Calculated properties

Task: estimate the PBEsol+DMFT result for Bi2Rh (C2/m).
Answer: linear specific heat coefficient γ 3.540 mJ/(mol K²)

Task: estimate the r2SCAN+rVV10 result for Au3Sn2Bi2 (C2/m).
Answer: energy above the convex hull 27 meV per atom, atomization energy per atom 3.40 eV per atom, density of states at the Fermi energy 0.39 per eV per atom, band-structure Sommerfeld coefficient γ_band 6.37 mJ/(mol K²), calculated density 11.62 g cm⁻³ and formation energy E_f calculated with spin–orbit coupling (SOC) -0.036 eV per atom

Q: What does DFT (r2SCAN) give for YZr₂Cu (P4mm)?
A: The energy above the convex hull is 73 meV per atom, the atomization energy per atom is 4.90 eV per atom, the density of states at the Fermi energy is 0.97 per eV per atom, the band-structure Sommerfeld coefficient γ_band is 9.16 mJ/(mol K²) and the calculated density is 6.22 g cm⁻³.

Task: estimate the DFT (r2SCAN) result for TiTaFe₂ (P4/mmm).
Answer: energy above the convex hull 31 meV per atom, atomization energy per atom 5.63 eV per atom, density of states at the Fermi energy 0.54 per eV per atom, band-structure Sommerfeld coefficient γ_band 5.08 mJ/(mol K²), calculated density 10.25 g cm⁻³ and formation energy E_f calculated with spin–orbit coupling (SOC) -0.143 eV per atom

Task: estimate the DFT (r2SCAN) result for Ta₂VIr (Fm3̄m).
Answer: energy above the convex hull 114 meV per atom, atomization energy per atom 7.36 eV per atom, density of states at the Fermi energy 0.28 per eV per atom, band-structure Sommerfeld coefficient γ_band 2.64 mJ/(mol K²), calculated density 16.02 g cm⁻³ and formation energy E_f calculated with spin–orbit coupling (SOC) -0.462 eV per atom

Task: estimate the DFT (r2SCAN) result for LiAcCu₂As₂ (P3̄m1).
Answer: energy above the convex hull 0.0 meV per atom, atomization energy per atom 3.92 eV per atom, density of states at the Fermi energy 0.04 per eV per atom, band-structure Sommerfeld coefficient γ_band 0.60 mJ/(mol K²), calculated density 7.59 g cm⁻³ and formation energy E_f calculated with spin–orbit coupling (SOC) -0.813 eV per atom

Q: What does DFT (r2SCAN) give for Ce₄CNCl₂ (P2/m)?
A: The energy above the convex hull is 0.0 meV per atom, the atomization energy per atom is 5.40 eV per atom, the density of states at the Fermi energy is 0.49 per eV per atom, the band-structure Sommerfeld coefficient γ_band is 9.28 mJ/(mol K²) and the calculated density is 6.42 g cm⁻³.

Q: What does DFT (r2SCAN) give for YBiO₄ (C2/c)?
A: The isochoric heat capacity CV at T = 50 K is 19.8 J/(mol K), the isochoric heat capacity CV at T = 100 K is 52.2 J/(mol K), the isochoric heat capacity CV at T = 200 K is 96.6 J/(mol K), the isochoric heat capacity CV at T = 298 K is 118.8 J/(mol K), the isochoric heat capacity CV at T = 600 K is 140.4 J/(mol K) and the isochoric heat capacity CV at T = 1000 K is 146.4 J/(mol K).

Task: estimate the PBEsol+DMFT result for YZr₂Rh₃ (P4/mmm).
Answer: linear specific heat coefficient γ 11.886 mJ/(mol K²)

Q: What does DFT (r2SCAN) give for Pt₆Cu₅Au (Immm)?
A: The energy above the convex hull is 52 meV per atom, the atomization energy per atom is 4.86 eV per atom, the density of states at the Fermi energy is 0.82 per eV per atom, the band-structure Sommerfeld coefficient γ_band is 23.2 mJ/(mol K²), the calculated density is 16.68 g cm⁻³ and the formation energy E_f calculated with spin–orbit coupling (SOC) is -0.103 eV per atom.

Q: What does DFT (r2SCAN) give for ScZnGe (Pnma)?
A: The energy above the convex hull is 20 meV per atom, the atomization energy per atom is 3.73 eV per atom, the density of states at the Fermi energy is 0.60 per eV per atom, the band-structure Sommerfeld coefficient γ_band is 4.26 mJ/(mol K²) and the calculated density is 5.86 g cm⁻³.

Task: estimate the DFT (r2SCAN) result for Mn (Im3̄m).
Answer: energy above the convex hull 0.0 meV per atom, atomization energy per atom 3.23 eV per atom, density of states at the Fermi energy 0.71 per eV per atom, band-structure Sommerfeld coefficient γ_band 1.66 mJ/(mol K²) and calculated density 6.10 g cm⁻³
Experiment gives it a density of 6.28 g/cm³ (δ). Experiment gives Mn (I-43m) a cohesive energy of 67 kcal/mol (300 K). Experiment gives Mn (cubic) a Sommerfeld coefficient of 14 mJ/(mol K²).

Task: estimate the DFT (r2SCAN) result for Mg₃Rh₂Si (Fd3̄m).
Answer: energy above the convex hull 0.0 meV per atom, atomization energy per atom 4.06 eV per atom, density of states at the Fermi energy 0.48 per eV per atom, band-structure Sommerfeld coefficient γ_band 6.84 mJ/(mol K²) and calculated density 5.28 g cm⁻³

Task: estimate the DFT (r2SCAN) result for Ca₂CuGa₃Ge₄ (P4̄m2).
Answer: energy above the convex hull 132 meV per atom, atomization energy per atom 3.49 eV per atom, density of states at the Fermi energy 0.22 per eV per atom, band-structure Sommerfeld coefficient γ_band 5.2 mJ/(mol K²) and calculated density 5.37 g cm⁻³

Task: estimate the DFT (r2SCAN) result for Ba₂MgZn₃ (Cmcm).
Answer: energy above the convex hull 42 meV per atom, atomization energy per atom 1.85 eV per atom, density of states at the Fermi energy 0.52 per eV per atom, band-structure Sommerfeld coefficient γ_band 7.32 mJ/(mol K²) and calculated density 4.67 g cm⁻³

Task: estimate the r2SCAN+rVV10 result for Sb₄Te₃Se₃ (Cm).
Answer: vibrational contribution to the entropy at 50 K 90 J/(mol K), vibrational contribution to the entropy at 100 K 213 J/(mol K), vibrational contribution to the entropy at 200 K 370 J/(mol K), vibrational contribution to the entropy at 298 K 466 J/(mol K), vibrational contribution to the entropy at 600 K 639 J/(mol K) and vibrational contribution to the entropy at 1000 K 766 J/(mol K)

Q: What does DFT (r2SCAN) give for Hf6CrAl2 (P-62m)?
A: The energy above the convex hull is 57 meV per atom, the atomization energy per atom is 5.60 eV per atom, the density of states at the Fermi energy is 0.75 per eV per atom, the band-structure Sommerfeld coefficient γ_band is 15.93 mJ/(mol K²), the calculated density is 10.85 g cm⁻³ and the formation energy E_f calculated with spin–orbit coupling (SOC) is -0.178 eV per atom.

Task: estimate the r2SCAN, harmonic result for SrZnO2 (Pnma).
Answer: edge wavenumber ratio ν_high/ν_low for the first gap in the r2SCAN lattice vibration spectrum (1 in the absence of a gap) 1, phonon zero-point energy computed with the r2SCAN functional 50.1 meV per atom and DFT (r2SCAN) vibrational entropy at T = 298 K 98.4 J/(mol K)

Task: estimate the PBEsol+DMFT result for Ta₂MoAsP₂ (Amm2).
Answer: linear specific heat coefficient γ 7.974 mJ/(mol K²)

Task: estimate the PBEsol+DMFT result for Sn₂NbPbO₆ (P4mm) (on the lattice of Sn2TiPbO6).
Answer: linear specific heat coefficient γ 5.97 mJ/(mol K²)

Q: What does DFT (r2SCAN) give for ZrRhBi (F-43m)?
A: The isochoric heat capacity CV at T = 50 K is 24.3 J/(mol K), the isochoric heat capacity CV at T = 100 K is 51.9 J/(mol K), the isochoric heat capacity CV at T = 200 K is 67.8 J/(mol K), the isochoric heat capacity CV at T = 298 K is 71.4 J/(mol K), the isochoric heat capacity CV at T = 600 K is 74.1 J/(mol K) and the isochoric heat capacity CV at T = 1000 K is 74.4 J/(mol K).

Task: estimate the PBEsol+DMFT result for Y2Fe3Al (P63/mmc).
Answer: linear specific heat coefficient γ 121.02 mJ/(mol K²)

Q: What does DFT (r2SCAN) give for Sc₂Zr₃Ru₂ (C2/m)?
A: The energy above the convex hull is 77 meV per atom, the atomization energy per atom is 5.74 eV per atom, the density of states at the Fermi energy is 0.97 per eV per atom, the band-structure Sommerfeld coefficient γ_band is 15.96 mJ/(mol K²) and the calculated density is 6.46 g cm⁻³.

Task: estimate the DFT (r2SCAN) result for ScHf₄C₃N₂ (R3̄m).
Answer: energy above the convex hull 4 meV per atom, atomization energy per atom 7.71 eV per atom, density of states at the Fermi energy 0.14 per eV per atom, band-structure Sommerfeld coefficient γ_band 3.3 mJ/(mol K²), calculated density 11.28 g cm⁻³ and formation energy E_f calculated with spin–orbit coupling (SOC) -1.520 eV per atom

Task: estimate the PBEsol+DMFT result for CoWAs₂ (P6₃/mmc) (on the lattice of CoWP2).
Answer: linear specific heat coefficient γ 5.028 mJ/(mol K²)

Q: What does r2SCAN+rVV10 give for CsFePuSe₃ (Cmcm)?
A: The energy above the convex hull is 22 meV per atom, the atomization energy per atom is 4.28 eV per atom, the density of states at the Fermi energy is 0.16 per eV per atom, the band-structure Sommerfeld coefficient γ_band is 2.34 mJ/(mol K²), the calculated density is 6.13 g cm⁻³ and the formation energy E_f calculated with spin–orbit coupling (SOC) is -1.353 eV per atom.

Q: What does DFT (r2SCAN) give for La₃Ir₇Pd₂ (R3̄m)?
A: The energy above the convex hull is 9 meV per atom, the atomization energy per atom is 6.45 eV per atom, the density of states at the Fermi energy is 0.86 per eV per atom, the band-structure Sommerfeld coefficient γ_band is 24.4 mJ/(mol K²), the calculated density is 14.76 g cm⁻³ and the formation energy E_f calculated with spin–orbit coupling (SOC) is -0.633 eV per atom.

Q: What does DFT (r2SCAN) give for L11 PtCu?
A: The vibrational contribution to the entropy at 50 K is 7.8 J/(mol K), the vibrational contribution to the entropy at 100 K is 26.4 J/(mol K), the vibrational contribution to the entropy at 200 K is 55.0 J/(mol K), the vibrational contribution to the entropy at 298 K is 73.6 J/(mol K), the vibrational contribution to the entropy at 600 K is 107.8 J/(mol K) and the vibrational contribution to the entropy at 1000 K is 133.0 J/(mol K).

Task: estimate the PBEsol+DMFT result for Mg3Rh2Cu (P4/mmm).
Answer: linear specific heat coefficient γ 4.800 mJ/(mol K²)

Q: What does PBEsol+DMFT give for SrCo₄P₃ (P4/mmm)?
A: The linear specific heat coefficient γ is 9.760 mJ/(mol K²).

Q: What does PBEsol+DMFT give for NiGaP (F4̄3m)?
A: The linear specific heat coefficient γ is 2.268 mJ/(mol K²).

Task: estimate the PBEsol+DMFT result for NbMoRuCo₃ (R3m).
Answer: linear specific heat coefficient γ 34.812 mJ/(mol K²)